Hf2Si in #140; r²SCAN; cell volume (12 atoms) 222.4 Å³
Ti2InN in #166; r²SCAN; volume of the unit cell (hexagonal axes) 172.1 Å³; number of atoms in the cell 12
Ba4O3 in #166; optB86b-vdW; cell volume V (hexagonal axes) 536.8 Å³; number of formula units Z 3
MgHg3Se2Te2 in #35; PET-OMAD-S (machine-learned potential); unit cell volume 496.3 Å³; number of formula units Z 2
NbW6Al in #123; GGA-PBEsol; unit cell volume 126.2 Å³; number of formula units Z 1
PdTi3O8 in #47; HSE; volume of the unit cell 123.8 Å³; number of atoms in the cell 12
Zr2AuGe2 in #127; r²SCAN; unit cell volume 184.1 Å³; number of formula units Z 2; volume per atom 18.41 Å³
Y8GeTe3Se3 in #166; r2SCAN+rVV10; volume of the conventional unit cell (hexagonal axes) 1239 Å³; number of atoms in the cell 45
Sr6TaS8 in #225; r²SCAN; volume of the unit cell (Z = 4) 1672 Å³; volume per atom 27.87 Å³
MgYCu2 in Fm-3m; r²SCAN; volume of the unit cell 289.8 Å³; number of formula units Z 4
ZrNI in #164; r²SCAN; cell volume 262.4 Å³; number of formula units Z 4; volume per atom 21.87 Å³
Ta2Nb2VMoN6 in #174; GGA-PBE; cell volume (12 atoms) 134.1 Å³
Cs2Rb2Mg4Sb3As in #107; DFT-LDA; conventional cell volume 763.0 Å³; number of atoms in the cell 24
Pd7Te in #225; GGA-PBEsol; conventional cell volume 489.0 Å³; number of formula units Z 4; volume per atom 15.28 Å³
Ba2CoB2O6 in #12; r²SCAN (remark: not the ground state); cell volume (22 atoms) 276.0 Å³
Ga3AlP4 in #115; PET-OMAD-S (machine-learned potential); cell volume 161.6 Å³; number of atoms in the cell 8
YCo4P2 in #136; r²SCAN; cell volume V 180.3 Å³; number of formula units Z 2
In2AlNAs2 in #156; PET-OMAD-S (machine-learned potential); unit-cell volume (Z = 1) 131.3 Å³
Mg3Zn2O5 in #139; revTPSS; unit cell volume 192.2 Å³; number of atoms in the cell 20; volume per atom 9.608 Å³
V3PdCu3Mg in #99; GGA-PBEsol; volume of the conventional unit cell 106.0 Å³; number of atoms in the cell 8; volume per atom 13.25 Å³
PdAuAgBi in #166; PET-MAD-S 1.6 (machine-learned potential); cell volume (hexagonal axes) 464.0 Å³; number of formula units Z 6
MgScPtRh in #216; GGA-PBEsol; unit cell volume (Z = 4) 252.2 Å³
Cd5ZnS6 in #146; PET-MAD-S 1.6+D3(BJ) (machine-learned potential); unit cell volume (hexagonal axes, 36 atoms) 860.2 Å³
Cd3STeSe in #8; PET-MAD-S 1.6 (machine-learned potential); cell volume V (Z = 4) 711.1 Å³; volume per atom 29.63 Å³
GaSbO4 in #30; AM05; unit cell volume (12 atoms) 130.8 Å³
SnGeTe2S2 in #5; PET-MAD-S 1.6+D3(BJ) (machine-learned potential); cell volume 365.2 Å³; number of formula units Z 2
LiTaN2 in #166; r²SCAN; unit cell volume (hexagonal axes) 124.9 Å³; number of formula units Z 3
In3Ga2SbAs4 in #8; GGA-PBEsol; unit-cell volume 540.4 Å³; number of formula units Z 2
BSe in #166; optPBE-vdW; volume of the conventional unit cell (hexagonal axes) 203.9 Å³; number of formula units Z 6
CuMn2GeO6 in #146; PET-OMat-S (machine-learned potential); conventional cell volume (hexagonal axes) 314.4 Å³; number of atoms in the cell 30
Sr2HfRuO6 in #87; GGA-PBE; cell volume V 263.9 Å³; number of formula units Z 2; volume per atom 13.19 Å³
In4As3Sb in #160; N12; volume of the unit cell (hexagonal axes) 713.9 Å³; number of formula units Z 3